Simulation summary

We ran DFT-PBE on Sr2CuO3 (distrontium cuprate) (No. 71) and found that its conventional cell volume (Z = 2) is 178.5 Å³.
We ran DFT-r2SCAN on IrBaCsH6 (No. 216) and found that its conventional cell volume is 587.9 Å³ and its number of atoms in the cell is 36.
We ran DFT-PBE on HgTe (F-43m) and found that its conventional cell volume is 293.3 Å³ and its number of atoms in the cell is 8.
When Sc3As (No. 63) is calculated with DFT-r2SCAN, the conventional cell volume is 345.1 Å³, the number of formula units Z is 4 and the volume per atom is 21.57 Å³.
We ran DFT-PBEsol on Ga3AlN4 (I-42m) and found that its conventional cell volume (16 atoms) is 178.4 Å³.
When WNb4Ta5 (No. 123) is calculated with DFT-r2SCAN, the conventional cell volume (Z = 1) is 177.8 Å³.
When Ca3Au2Hg2Sb4 (P-3m1) is calculated with DFT-PBEsol, the conventional cell volume is 287.5 Å³ and the number of formula units Z is 1.
We ran DFT-r2SCAN on Al3In (No. 187) and found that its conventional cell volume is 74.54 Å³ and its number of atoms in the cell is 4.
We ran DFT-r2SCAN on Sn2CoSi2 (No. 12) and found that its conventional cell volume (Z = 4) is 370.9 Å³ and its volume per atom is 18.54 Å³.
We ran OFR2 on CsCrS2O8 (P-3) and found that its conventional cell volume is 174.4 Å³ and its number of formula units Z is 1.
We ran DFT-r2SCAN on Ag4SiGeTe6 (No. 8) and found that its conventional cell volume is 741.2 Å³ and its number of atoms in the cell is 24.
We ran DFT-PBEsol on Sn2BaTe3 (No. 164) and found that its conventional cell volume (Z = 2) is 416.3 Å³.
When Al3GaN4 (No. 166) is calculated with PET-MAD-S 1.6 (machine-learned potential), the conventional cell volume (hexagonal axes) is 204.5 Å³ and the number of formula units Z is 3.
When BiSrO3 (No. 148) is calculated with DFT-r2SCAN, the conventional cell volume (hexagonal axes, Z = 6) is 470.1 Å³.
When TiBaAs2O8 (No. 12) is calculated with MACE-MPA-0 (machine-learned potential), the conventional cell volume is 376.2 Å³ and the number of atoms in the cell is 24.
When Y2O2BrCl (R3m) is calculated with DFT-r2SCAN, the conventional cell volume (hexagonal axes) is 374.2 Å³ and the number of atoms in the cell is 18.
When AlB2 (aluminum diboride) (No. 191) is calculated with DFT-PBEsol, the conventional cell volume (Z = 1) is 25.47 Å³ and the volume per atom is 8.489 Å³.
When AlZr2 (No. 139) is calculated with DFT-r2SCAN, the conventional cell volume (6 atoms) is 126.3 Å³.
When TaMgCaN3 (No. 5) is calculated with DFT-HSE06, the conventional cell volume (Z = 4) is 334.4 Å³.
We ran DFT-r2SCAN on Pd2AuSn4 (R-3m) and found that its conventional cell volume (hexagonal axes) is 461.8 Å³ and its number of formula units Z is 3.
We ran DFT-r2SCAN on CaAl2SiN4 (Pmn21) and found that its conventional cell volume is 182.9 Å³, its number of formula units Z is 2 and its volume per atom is 11.43 Å³.
We ran DFT-r2SCAN on Zr5Te (No. 12) and found that its conventional cell volume is 274.7 Å³ and its number of formula units Z is 2.
We ran DFT-HSE06 on Ga2Al2P3As (Cmm2) and found that its conventional cell volume is 335.8 Å³ and its number of formula units Z is 2.
When cubic strontium zirconate (No. 221) is calculated with rSCAN, the conventional cell volume is 71.19 Å³ and the number of formula units Z is 1.